rVV10 gives Ga₂Sb₂Te₅Se in Cm, monoclinic a hole effective mass (harmonic mean over directions) of 0.417 m_e.
DFT-PBEsol predicts that Zn₃CaSe₃Te in R3m, rhombohedral has a hole effective mass (harmonic mean over directions) of 0.260 m_e.
DFT-r2SCAN predicts that CoCu₄Si₂S₇ in C2, monoclinic (remark: not the ground state) has a hole effective mass (harmonic mean over directions) of 0.614 m_e and a highest spin magnetic moment among all atomic sites of 2.307 μ_B.
WC gives BaSrAuSb in F-43m a hole effective mass (harmonic mean over directions) of 0.261 m_e.
HSE06+D3 predicts that NbF5 in P4/n (at 4.5 GPa) (remark: doubtful) has a hole effective mass (harmonic mean over directions) of 5.796 m_e.
r2SCAN+D3(BJ)-ATM predicts that Mg2LiCuV2O8 in Amm2 (remark: doubtful) has a hole effective mass (harmonic mean over directions) of 2.783 m_e.
DFT-PBEsol predicts that La₂ZnSiO₆ in R3̄, rhombohedral (remark: doubtful) has a hole effective mass (harmonic mean over directions) of 1.318 m_e.
DFT-PBEsol gives C₄H₇BrINTe₂ in Cc, monoclinic (+2% uniaxial deformation along [001], cell otherwise fixed) a hole effective mass (harmonic mean over directions) of 2.357 m_e, a strain energy of 0.280 meV per atom and a longitudinal stress in uniaxial tension (+) or compression (−) of 0.262 GPa.
rVV10 predicts that C₁₂H₄N₂Se₂ in P1̄, triclinic (remark: doubtful) has a hole effective mass (harmonic mean over directions) of 3.069 m_e.
DFT-r2SCAN gives InHgCl in F4̄3m, cubic a hole effective mass (harmonic mean over directions) of 0.151 m_e.
r2SCAN+SOC gives ScSrS₂Cl in C2/m, monoclinic a hole effective mass (harmonic mean over directions) of 0.801 m_e.
MS1 predicts that ullmannite-type BiIrSe (+1.6% strain applied along the [111] axis) has a hole effective mass (harmonic mean over directions) of 0.338 m_e.
TASK gives HfThCl8 in I-4m2 a hole effective mass (harmonic mean over directions) of 1.235 m_e.
r2SCAN+D3(BJ) predicts that SnHgSe2 in R3m has a hole effective mass (harmonic mean over directions) of 0.327 m_e.
HSE06+D3 predicts that CClAs in I4mm, tetragonal (at 1.5 gigapascals) (remark: doubtful) has a hole effective mass (harmonic mean over directions) of 0.998 m_e.